Computed values

## CaYAu₄ (space group Amm2)
DFT (r2SCAN) results
average Bader volume per Ca atom: 12.6 Å^3
average Bader volume per Y atom: 14.6 Å^3
average Bader volume per Au atom: 25.4 Å^3

## La₂Ir₄Ge₃P (space group P-4m2)
DFT (r2SCAN) results
perceptual lightness L*: 72
color coordinate a*: 4
b* value: 1
C*ab: 4

## Y3C2 (space group R-3m), -0.8% biaxial strain in the (11-20) plane
SevenNet-0 (machine-learned potential) results
cell volume per atom: 20.6 Å³ per atom

## RhPd (space group P3m1)
DFT (r2SCAN) results
real dielectric function ε1(633 nm): -25
imaginary relative permittivity (2nk) at 633 nm: 26

## MnSeO₃ (space group P2₁/c), T = 300 K
r2SCAN+U results
heat-carrier mean free path (median): 6.8 nm
median vg of heat-carrying phonons: 2.1 km s⁻¹
median heat-carrier lifetime: 3.3 ps

## Ag₂HgGeTe₂Se₂ (space group Fmm2), n-type conduction
r2SCAN + SOC results
remark: The undoped crystal's own electrons and holes change the coefficient by 10 μV/K or more up to 10¹⁹ per cm³ at 300 K, up to 10¹⁹ at 600 K and up to 10²⁰ at 900 K, and the second set's often at heavier doping and lower temperature too. Those values hang on the overlap, and on giving electrons and holes the same relaxation time. r2SCAN can close a real gap. HSE06 gives these bands a gap of 0.20 eV
Seebeck coefficient (1e+18 cm⁻³ doping, 600 K): -49 uV/K
Seebeck coefficient (1e+19 cm⁻³ doping, 600 K): -83 uV/K
Seebeck coefficient (1e+20 cm⁻³ doping, 600 K): -95 uV/K

## BaIr₂Sb₂ (space group P2₁/m), Ir-193 Mossbauer data
DFT (r2SCAN) results
mean IS (vs. metallic Ir): -0.38 mm/s

## NbCoAl (space group P-62m)
DFT (r2SCAN) results
cell volume per atom: 14.3 Å³ per atom

## Li₅TaO₅ (space group C2/c), p-type conduction
HSE06 + SOC results
max. power factor/τ (T = 300 K): 24 ×10¹⁰ W/(m K² s)
max. power factor/τ (T = 600 K): 34 ×10¹⁰ W/(m K² s)
max. power factor/τ (T = 900 K): 37 ×10¹⁰ W/(m K² s)

## Sr2CrBr6 (space group P21/c)
r2SCAN+U+rVV10 shifted to the HSE06 gap results
direct absorption edge (α = 1 μm⁻¹): 3.01 eV
calculated offset of the absorption onset above the band gap: 0.07 eV
direct absorption edge (α = 10 μm⁻¹): 4.98 eV
absorption coefficient at 589 nm from direct transitions: 0.00 per μm
theoretical maximum power conversion efficiency of a 0.5 μm thick solar cell from direct absorption: 1.6 %

## (0 0 1)-oriented CrPd₄ surface (space group I4/m), 5.8 Å slab
MACE-MPA-0 (machine-learned potential) results
remark: not the ground state
surface energy per unit area: 1.52 J/m^2

## Sb₃NbO₇ (space group C222₁)
DFT (LDA) results
remark: doubtful: it includes the strain energy of another functional's geometry
ΔEf: -2.03 eV/atom